{"formula": "Li2LuAlO4", "sg": "I-42m", "xc": "DFT (PBEsol)", "elastic constant C33 [GPa]": 77.49, "elastic constant C44 [GPa]": 55.25, "Poisson's ratio (Voigt–Reuss–Hill average)": 0.349, "polycrystalline longitudinal elastic wave velocity v_l [km s⁻¹]": 5.107, "speed of sound (shear waves, polycrystal) [km s⁻¹]": 2.458, "θ_D from elastic constants [K]": 381.6}
{"formula": "rhombohedral V₃W₂", "sg": "No. 166", "xc": "DFT (PBEsol)", "elastic constant C33 [GPa]": 315.8, "elastic constant C44 [GPa]": 85.44, "Poisson's ratio (Voigt–Reuss–Hill average)": 0.373, "polycrystalline longitudinal elastic wave velocity v_l [km s⁻¹]": 5.214, "speed of sound (shear waves, polycrystal) [km s⁻¹]": 2.348, "θ_D from elastic constants [K]": 327.1}
{"formula": "tetragonal Ti₂V₂Si₄As₃P", "sg": "No. 107", "xc": "DFT (r2SCAN)", "elastic constant C33 [GPa]": 315.9, "elastic constant C44 [GPa]": 98.06, "Poisson's ratio (Voigt–Reuss–Hill average)": 0.198, "polycrystalline longitudinal elastic wave velocity v_l [km s⁻¹]": 7.477, "speed of sound (shear waves, polycrystal) [km s⁻¹]": 4.588, "θ_D from elastic constants [K]": 615.3}
{"formula": "orthorhombic YCu₂", "sg": "No. 74", "xc": "rev-vdW-DF2", "elastic constant C33 [GPa]": 123, "elastic constant C44 [GPa]": 16.7, "elastic constant C66 [GPa]": 18.5}
{"formula": "trigonal AlNbMo₄", "sg": "No. 164", "xc": "hybrid DFT (HSE06)", "elastic constant C33 [GPa]": 382.5, "elastic constant C44 [GPa]": 73.22, "Poisson's ratio (Voigt–Reuss–Hill average)": 0.341, "polycrystalline longitudinal elastic wave velocity v_l [km s⁻¹]": 6.155, "speed of sound (shear waves, polycrystal) [km s⁻¹]": 3.025, "θ_D from elastic constants [K]": 404.0}
{"formula": "hexagonal zirconium monotelluride (ZrTe)", "sg": "No. 187", "xc": "DFT (r2SCAN)", "elastic constant C33 [GPa]": 200.2, "elastic constant C44 [GPa]": 102.9, "Poisson's ratio (Voigt–Reuss–Hill average)": 0.252, "polycrystalline longitudinal elastic wave velocity v_l [km s⁻¹]": 4.889, "speed of sound (shear waves, polycrystal) [km s⁻¹]": 2.816, "θ_D from elastic constants [K]": 321.5}
{"formula": "tetragonal ScHf₄", "sg": "No. 87", "xc": "DFT (PBEsol)", "elastic constant C33 [GPa]": 131.2, "elastic constant C44 [GPa]": 58.24, "max. Γ phonon freq. (computed cell) [cm-1]": 200.8, "Poisson's ratio (Voigt–Reuss–Hill average)": 0.303, "polycrystalline longitudinal elastic wave velocity v_l [km s⁻¹]": 3.633, "speed of sound (shear waves, polycrystal) [km s⁻¹]": 1.931}
{"formula": "FrScSe2", "sg": "P63/mmc", "xc": "hybrid DFT (HSE06)", "elastic constant C33 [GPa]": 87.77, "elastic constant C44 [GPa]": 23.05, "Poisson's ratio (Voigt–Reuss–Hill average)": 0.249, "polycrystalline longitudinal elastic wave velocity v_l [km s⁻¹]": 3.536, "speed of sound (shear waves, polycrystal) [km s⁻¹]": 2.043, "θ_D from elastic constants [K]": 217.5}
{"formula": "rock-salt barium oxide", "sg": "No. 225", "xc": "DFT (r2SCAN)", "elastic constant C33 [GPa]": 132, "elastic constant C44 [GPa]": 34.5, "elastic constant C66 [GPa]": 34.5, "experiment": "C44 34.4 GPa (cubic, single crystal, 298 K)"}
{"formula": "L12 FeNi3", "sg": "Pm-3m", "xc": "vdW-DF3-opt2", "elastic constant C33 [GPa]": 296, "elastic constant C44 [GPa]": 135, "elastic constant C66 [GPa]": 135, "experiment": "C44 124 GPa (298 K)"}
{"formula": "tetragonal FrCsAt₂", "sg": "No. 123", "xc": "DFT (PBEsol)", "elastic constant C33 [GPa]": 22.15, "elastic constant C44 [GPa]": 6.91, "Poisson's ratio (Voigt–Reuss–Hill average)": 0.248, "polycrystalline longitudinal elastic wave velocity v_l [km s⁻¹]": 1.829, "speed of sound (shear waves, polycrystal) [km s⁻¹]": 1.059, "θ_D from elastic constants [K]": 94.88}
{"formula": "HfSe2", "sg": "R-3m", "xc": "rev-vdW-DF2", "elastic constant C33 [GPa]": 35.15, "elastic constant C44 [GPa]": 3.75, "Poisson's ratio (Voigt–Reuss–Hill average)": 0.283}
{"formula": "calcite-type cadmium carbonate", "xc": "RPBE", "elastic constant C33 [GPa]": 85.0, "elastic constant C44 [GPa]": 23.5, "elastic constant C66 [GPa]": 34.4}
{"formula": "rhombohedral tin disulfide (SnS₂)", "sg": "No. 166", "xc": "rev-vdW-DF2", "elastic constant C33 [GPa]": 28.05, "elastic constant C44 [GPa]": 9.82, "Poisson's ratio (Voigt–Reuss–Hill average)": 0.238}
{"formula": "chalcopyrite zinc tin phosphide", "xc": "B3LYP", "elastic constant C33 [GPa]": 104, "elastic constant C44 [GPa]": 53.8, "elastic constant C66 [GPa]": 52.9}
{"formula": "orthorhombic iron oxychloride (FeOCl)", "sg": "No. 59", "xc": "vdW-DF2", "elastic constant C33 [GPa]": 32.3, "elastic constant C44 [GPa]": 10.5, "elastic constant C66 [GPa]": 43.0}
{"formula": "sphene (calcium titanium silicate)", "sg": "No. 15", "xc": "DFT (r2SCAN)", "elastic constant C33 [GPa]": 257, "elastic constant C44 [GPa]": 53.9, "elastic constant C66 [GPa]": 72.0}
{"formula": "Ta4SnC2As", "sg": "P-6m2", "xc": "hybrid DFT (HSE06)", "elastic constant C33 [GPa]": 345.6, "elastic constant C44 [GPa]": 142.4, "Poisson's ratio (Voigt–Reuss–Hill average)": 0.272, "polycrystalline longitudinal elastic wave velocity v_l [km s⁻¹]": 5.262, "speed of sound (shear waves, polycrystal) [km s⁻¹]": 2.947, "θ_D from elastic constants [K]": 397.3}
{"formula": "NaInRuH6", "sg": "P312", "xc": "DFT (r2SCAN)", "elastic constant C33 [GPa]": 42.63, "elastic constant C44 [GPa]": 8.81, "Poisson's ratio (Voigt–Reuss–Hill average)": 0.309, "polycrystalline longitudinal elastic wave velocity v_l [km s⁻¹]": 4.173, "speed of sound (shear waves, polycrystal) [km s⁻¹]": 2.192, "θ_D from elastic constants [K]": 326.3}
{"formula": "α-Ta2C", "sg": "P-3m1", "xc": "DFT (r2SCAN)", "elastic constant C33 [GPa]": 531.2, "elastic constant C44 [GPa]": 137.2, "Poisson's ratio (Voigt–Reuss–Hill average)": 0.267, "polycrystalline longitudinal elastic wave velocity v_l [km s⁻¹]": 5.616, "speed of sound (shear waves, polycrystal) [km s⁻¹]": 3.167, "θ_D from elastic constants [K]": 436.8}
{"formula": "cubic GdPdBi", "sg": "No. 216", "xc": "hybrid DFT (HSE06)", "elastic constant C33 [GPa]": 138, "elastic constant C44 [GPa]": 43.1, "elastic constant C66 [GPa]": 43.1}
{"formula": "tetragonal ZrV₂Al₂", "sg": "No. 127", "xc": "DFT (PBEsol)", "elastic constant C33 [GPa]": 175.7, "elastic constant C44 [GPa]": 99.42, "Poisson's ratio (Voigt–Reuss–Hill average)": 0.292, "polycrystalline longitudinal elastic wave velocity v_l [km s⁻¹]": 6.621, "speed of sound (shear waves, polycrystal) [km s⁻¹]": 3.585, "θ_D from elastic constants [K]": 474.2}